Computed values

LuIn3 (Pm-3m) / DFT-r2SCAN / volume of the conventional unit cell: 94.97 Å³ / number of atoms in the cell: 4
K2LiAlSb2 (P-4m2) / DFT-PBE / cell volume: 179.2 Å³ / number of atoms in the cell: 6
Mg3Zn3S2Te4 (Cm) / DFT-r2SCAN / volume of the unit cell: 658.6 Å³ / number of atoms in the cell: 24
Hf2Pt12AlGa (I4/mmm) / SevenNet-l3i5 (machine-learned potential) / unit cell volume: 507.5 Å³ / number of atoms in the cell: 32
C14H12CdN6O6 (P21/c) / r2SCAN+rVV10 / conventional cell volume: 728.5 Å³ / number of atoms in the cell: 78 / volume per atom: 9.340 Å³
Li2MgI4 (Cmmm) / DFT-r2SCAN / unit-cell volume (14 atoms): 434.6 Å³
KMoF7 (R3) / r2SCAN+rVV10 / unit cell volume (hexagonal axes, 27 atoms): 358.8 Å³
Cu3AsSe4 (P-43m) / PET-OMat-S (machine-learned potential) / unit cell volume: 176.9 Å³ / number of formula units Z: 1
Cd4ZnTe5 (R3m) / r2SCAN+rVV10 / cell volume V (hexagonal axes): 999.6 Å³ / number of formula units Z: 3
C6H8CuIN2 (P2_1/c) / r2SCAN+rVV10 / volume of the unit cell: 779.8 Å³ / number of atoms in the cell: 72
CdHgZn4Te6 (P3m1) / Stillinger-Weber (force field) / cell volume V: 361.0 Å³ / number of atoms in the cell: 12 / volume per atom: 30.09 Å³
La2Co2Al (C2/c) / DFT-r2SCAN / conventional cell volume: 417.0 Å³ / number of formula units Z: 4 / volume per atom: 20.85 Å³
Pb4HgS5 (R-3m) / DFT-HSE06 / volume of the conventional unit cell (hexagonal axes, Z = 3): 758.2 Å³ / volume per atom: 25.27 Å³
KLu2TaO6 (C2/m) / PBE0+SOC / unit cell volume (Z = 4): 542.0 Å³
wurtzite HgS / r2SCAN+D3(BJ) / unit cell volume (4 atoms): 103.1 Å³ / volume per atom: 25.79 Å³
V2AlC (R3m) / PET-MAD-S 1.6 (machine-learned potential) / volume of the unit cell (hexagonal axes, Z = 3): 142.3 Å³ / volume per atom: 11.86 Å³
Hf6PtAl2 (P-62m) / HISS / unit-cell volume: 182.1 Å³ / number of formula units Z: 1 / volume per atom: 20.23 Å³
ZrSnS3 (Pnma) / r2SCAN+rVV10 / unit cell volume (Z = 4): 479.6 Å³
TaNbN3 (R-3) / DFT-r2SCAN / cell volume (hexagonal axes, Z = 6): 346.2 Å³
HfZrSe2Te2 (P2/m) / optB88-vdW / cell volume: 174.6 Å³ / number of formula units Z: 1
La3Au3SbAs2H3 (R3) / DFT-PBEsol / volume of the unit cell (hexagonal axes): 675.8 Å³ / number of atoms in the cell: 36
SrLaAgS2Se (Cmcm) / DFT-PBEsol / unit cell volume (Z = 4): 607.2 Å³
SnWO5 (I4mm) / DFT-PBE / unit-cell volume (14 atoms): 272.0 Å³
Li3MnOF3 (Pmmn) / r2SCAN+U / cell volume V: 165.6 Å³ / number of formula units Z: 2
UCl3·7H2O (P-1) / r2SCAN+rVV10 / unit cell volume (50 atoms): 524.0 Å³
Pd9NiAg2 (P4/mmm) / PET-OMat-S (machine-learned potential) / unit cell volume: 184.1 Å³ / number of formula units Z: 1
Na3CrF6 (P-31c) / DFT-r2SCAN / cell volume: 267.8 Å³ / number of atoms in the cell: 20
Cd4GeSiO8 (P2/m) / SevenNet-l3i5+D3(BJ) (machine-learned potential) / conventional cell volume: 160.2 Å³ / number of atoms in the cell: 14 / volume per atom: 11.44 Å³
InGa2AlP4 (P-42m) / optB88-vdW / conventional cell volume: 178.4 Å³ / number of formula units Z: 1 / volume per atom: 22.30 Å³
MgAuZn (Pm) / DFT-PBEsol / volume of the conventional unit cell: 97.75 Å³ / number of atoms in the cell: 6
Zn4Se3Te (R3m) / PET-OMat-S (machine-learned potential) / unit cell volume (hexagonal axes): 602.2 Å³ / number of formula units Z: 3
Hf2WMoO8 (Cmmm) / PET-OMat-S (machine-learned potential) / unit cell volume: 302.0 Å³ / number of formula units Z: 2